First-principles data

crystal; space group; theory; remark; magnetic moment [μB/formula unit]
rhombohedral Mn1 Te4 Y2; #166; r²SCAN+rVV10; the magnetic order is undecided; 5.00
tetragonal Cr2 O6 Re1; #136; r²SCANh; -; 7.00
rhombohedral As2 Rb1 Sn2; #166; r²SCAN+rVV10; -; 0.00
cubic Ag1 Cu3 Te4 Zr1; #215; r2SCAN; -; 0.00
monoclinic C1 Ni3 Sm5; #11; r2SCAN; 4f moments left out; 0.00
orthorhombic Nb3 O8 V1; #47; LDA; another spin order may be lower; 2.38
trigonal Al2 Ga3 La3 O14 Sn1; #150; r2SCAN; -; 0.00
hexagonal B1 Be2 Si1 Zr2; #189; r2SCAN; -; 0.00
Cs2BiInI6; C2/m; r2SCAN; -; 0.00
monoclinic Ag1 Co1 O8 V3; #8; r2SCAN; another spin order may be lower; 5.00
orthorhombic Dy1 Hf3 Ir2; #26; r2SCAN; 4f moments left out; 0.00
orthorhombic Al15 Cr3 Ta2; #69; PBE; -; 0.00
Pd4NiCoSn2; Pmmm; r2SCAN; another spin order may be lower; 1.57
trigonal Ni1 O8 Os2 Tl1; #147; r²SCAN+U; -; 1.00
orthorhombic N3 P1 Zn2; #44; r2SCAN; -; 0.00
orthorhombic Hf2 Pd3 Zr1; #65; r2SCAN; -; 0.00
Nb3SnH; P42/mmc; r2SCAN; -; 0.00
tetragonal Co8 Cu2 Ga1 In5; #139; r2SCAN; another spin order may be lower; 9.71
orthorhombic OsB2; Pmmn; r2SCAN; -; 0.00
tetragonal Fe2 La2 O7 Sr1; #136; r²SCAN+U; -; 0.00
tetragonal Cr4 Cs1 O8; #87; r2SCAN; -; 9.00
cubic Bi1 Co1 O3; #221; SCAN+rVV10; -; 0.00
rhombohedral Cd2 Se1 Te1; #160; rev-vdW-DF2; -; 0.00
trigonal hafnium oxide; #150; r2SCAN; -; 0.00